| Formula | Space group | Case | Functional | Remark | Result |
|---|---|---|---|---|---|
| monoclinic Co3Fe2MnSi6 | C2/m, no. 12 | - | PET-OMat-S (machine-learned potential) | - | Hill shear modulus 78.22 GPa; Young's modulus (Voigt–Reuss–Hill average) 209.6 GPa; maximum zone-centre vibrational frequency of the computational cell 384.8 1/cm; MnCoSi2–FeCoSi2 mixing energy (P4/mmm endmembers as reference) -6.346 meV atom⁻¹; ν_VRH 0.340; aggregate compressional wave velocity VP 6.963 km s⁻¹ |
| Cr3Ge | Pm-3n | As substituting for Ge, 1 in 8 | OFR2 | doubtful: it includes the strain energy of another functional's geometry | substitution energy E_sub 0.05 eV |
| monoclinic Au2ClIRb4 | P2/m, no. 10 | - | r2SCAN+rVV10 | - | E(VB) − E(VB−1) 0.29 eV |
| cubic AlO4Ta | F-43m, no. 216 | on the lattice of AlVO4 | PBE0-1/3 | - | lowest optical phonon frequency at Γ (imaginary shown as negative) -229.6 1/cm |